{"compound": "TiTa2", "space_group": "I4/mmm", "method": "PBEsol+DMFT", "electronic heat capacity coefficient γ [mJ/(mol K²)]": 16.314}
{"compound": "Hf2Zr2CN3", "space_group": "Pmmm, no. 47", "method": "PET-OMAD-S (machine-learned potential)", "lowest optical phonon at the zone centre (negative if imaginary) [cm⁻¹]": 105.3, "mean linear thermal expansion coefficient at 300 K [10⁻⁶/K]": 6.706, "mean Grüneisen parameter at 300 K": 1.776, "heat capacity at constant pressure at 300 K [J/(mol K)]": 156.16, "entropy at 298.15 K [J/(mol K)]": 159.12}
{"compound": "Cs2Pb2O3", "space_group": "I213, no. 199", "method": "r²SCAN+rVV10", "isochoric heat capacity (50 K) [J/(mol K)]": 74.2, "isochoric heat capacity (100 K) [J/(mol K)]": 117.6, "isochoric heat capacity (200 K) [J/(mol K)]": 147.7, "isochoric heat capacity (298 K) [J/(mol K)]": 159.6, "isochoric heat capacity (600 K) [J/(mol K)]": 170.1, "isochoric heat capacity (1000 K) [J/(mol K)]": 172.9}
{"compound": "TaMoCoPt", "space_group": "P-1, no. 2", "method": "PBEsol+DMFT", "electronic heat capacity coefficient γ [mJ/(mol K²)]": 6.692}